Simulation summary

We ran r²SCAN on KBaCaPt (P3m1) and found that its cell volume (4 atoms) is 186.1 Å³. When B1 gallium arsenide is calculated with LDA, the cell volume is 148.5 Å³ and the number of formula units Z is 4. We ran LDA on RbNa2Bi (Fm-3m) and found that its cell volume is 473.8 Å³ and its number of atoms in the cell is 16. We ran PBEsol on Ni$_{2}$PdPtSi$_{3}$Ge (Pm) and found that its cell volume is 108.9 Å³, its number of atoms in the cell is 8 and its volume per atom is 13.62 Å³. We ran r²SCAN on Re4FeAl5 (P4/mmm) and found that its cell volume is 135.6 Å³ and its number of formula units Z is 1. We ran HISS+SOC on Cu2Ni2AgAuIn4 (Cm) and found that its cell volume is 347.9 Å³ and its number of atoms in the cell is 20. When Na2CuAsO4 (P1) is calculated with PBEsol, the cell volume is 108.4 Å³ and the number of atoms in the cell is 8. We ran PBEsol on the Ca-Ir-Ru-Au compound Ca$_{4}$Ir$_{4}$RuAu$_{3}$ (P2/m) and found that its cell volume is 221.5 Å³, its number of formula units Z is 1 and its volume per atom is 18.46 Å³. When the Cu-Ni-Sn compound CuNiSn (P4$_{2}$/mmc) is calculated with HSE06, the cell volume (6 atoms) is 97.39 Å³. We ran PBEsol on La$_{2}$Zr$_{2}$O$_{7}$ (lanthanum zirconate) (C2/m) and found that its cell volume (22 atoms) is 393.6 Å³ and its volume per atom is 17.89 Å³. We ran r²SCAN+rVV10 on AcOI (actinium oxyiodide) (P4/nmm) and found that its cell volume is 167.0 Å³ and its number of formula units Z is 2. When MnSiO$_{3}$ (manganese metasilicate) (Pmma) is calculated with r²SCAN+rVV10 (remark: not the ground state), the cell volume is 117.3 Å³, the number of atoms in the cell is 10 and the volume per atom is 11.73 Å³. We ran PBEsol on Al3GaPSb3 (Amm2) and found that its cell volume is 427.9 Å³ and its number of formula units Z is 2. When strontium lanthanum iron oxide (Sr$_{2}$LaFe$_{3}$O$_{9}$) (P-3m1) is calculated with BEEF-vdW, the cell volume is 174.8 Å³ and the number of formula units Z is 1. When the La-Cu-Zn compound La$_{2}$CuZn (R3m) is calculated with HSE06+D3(BJ) (remark: doubtful: it relaxed to a cell whose proportions differ from the given one's by over 8%), the cell volume (hexagonal axes, Z = 3) is 271.9 Å³. We ran HSE03 on Sn$_{2}$Ge$_{5}$Pb (R3m) and found that its cell volume (hexagonal axes, Z = 3) is 679.2 Å³.